First-principles data

Q: What does r2SCAN give for Ba2InIrO6 in C2/m?
A: The total magnetic moment is 2.0 μB per formula unit.

Q: What does r2SCAN give for CuMgSnS4 in Imma, orthorhombic?
A: The net magnetic moment is 0.00 μB/formula unit.